First-principles data

| compound | space group | theory | highest-frequency Cl NQR line [MHz] |
|---|---|---|---|
| Ba2HI2Cl | P-4m2 | r2SCAN+rVV10 | 0.733 |